DFT results

Task: estimate the r²SCAN+rVV10 with HSE06 band edges result for a Pm3̄m VRh₃(111)/P6₃/mmc WS₂(0001) stack (remark: this method failed a lab check: a barrier's change between two metals on one substrate).
Answer: electron barrier 0.56 eV and hole barrier 0.94 eV

Q: What does r²SCAN+rVV10 with HSE06 band edges give for a R32 Ni₃S₂(011̄2)/C2/m HgCdO₂(111̄) stack (remark: this method failed a lab check: a barrier's change between two metals on one substrate)?
A: The electron barrier is -0.189 eV and the hole barrier is 2.04 eV.

Task: estimate the r²SCAN with HSE06 band edges result for the InAlP₂(001)–Ir interface (remark: this method failed a lab check: a barrier's change between two contacts on one III–V crystal; this method failed a lab check: a barrier's change between two nitrides or other such compounds on Si or Ge).
Answer: electron barrier 1.28 eV and hole barrier 0.95 eV

Task: estimate the r²SCAN with HSE06 band edges result for the β-Ga₂O₃(001)–AuPb₂ interface (remark: this method failed its lab check).
Answer: electron barrier 1.15 eV and hole barrier 3.03 eV

Task: estimate the r²SCAN+rVV10 with HSE06 band edges result for the YF₃(111)–Al(001) interface.
Answer: electron barrier 3.36 eV

Task: estimate the r²SCAN with hybrid band edges result for a-Ti₀.₇Nb₀.₃O₁.₈₄N₀.₂ in contact with GaN (remark: a learned potential made the glass; this method failed a lab check: barrier for electrons).
Answer: electron barrier 0.536 eV

Q: What does r²SCAN+rVV10 with HSE06 band edges give for a Pmmn CuTe(001)/R3̄c AlF₃(0001) stack (remark: this method failed a lab check: a barrier's change between two metals on one substrate)?
A: The electron barrier is 2.19 eV and the hole barrier is 8.56 eV.

Q: What does r²SCAN+rVV10 with HSE06 band edges give for a P6₃/mmc Zr(0001)/Fm3̄m BaF₂(111) stack (remark: this method failed a lab check: a barrier's change between two metals on one substrate)?
A: The electron barrier is 1.55 eV and the hole barrier is 7.29 eV.

Task: estimate the r²SCAN with hybrid band edges result for amorphous La0.8Y0.2O1.29N0.14 on GaN (remark: a learned potential made the glass; this method failed a lab check: barrier for electrons).
Answer: electron barrier 1.111 eV

Q: What does r²SCAN+rVV10 with HSE06 band edges give for a P6/mmm NbAu₂(112̄0)/I4/mmm Ba₂ZrO₄(001) stack (remark: this method failed a lab check: a barrier's change between two metals on one substrate)?
A: The electron barrier is 0.772 eV and the hole barrier is 3.84 eV.

Q: What does r²SCAN+rVV10 with HSE06 band edges give for the CaZrO₃(001)–Re(0001) interface?
A: The electron barrier is 1.62 eV.

Q: What does r²SCAN with hybrid band edges give for a-Ti₀.₆Si₀.₄O₂ in contact with InGaAs₂ (remark: a learned potential made the glass; this method failed its lab check)?
A: The electron barrier is 2.17 eV and the hole barrier is 3.428 eV.

Task: estimate the r²SCAN with HSE06 band edges result for the H-terminated diamond(110)–VSb₂ interface (remark: this method failed its lab check).
Answer: electron barrier 4.94 eV and hole barrier 0.35 eV

Task: estimate the r²SCAN+rVV10 with HSE06 band edges result for a Pm3̄n V₃Sb(111)/Fd3̄m Ge(111) stack (remark: this method failed a lab check: a barrier's change between two metals on one substrate).
Answer: electron barrier 0.81 eV and hole barrier -0.14 eV

Q: What does DFT-r2SCAN give for PtSi(001) film on Si(001) substrate, Co on the Pt site at the interface (0.84×10¹⁴ per cm²) (remark: the Fermi level reaches a band edge; an idealized interface; this method failed its lab check)?
A: The electron barrier is 0.74 eV and the hole barrier is 0.04 eV.

Q: What does r²SCAN+rVV10 with HSE06 band edges give for an Im3̄m Mo(110)/P4₂/nmc Zn₃P₂(001) stack (remark: this method failed a lab check: a barrier's change between two metals on one substrate)?
A: The electron barrier is 1.10 eV and the hole barrier is 0.0712 eV.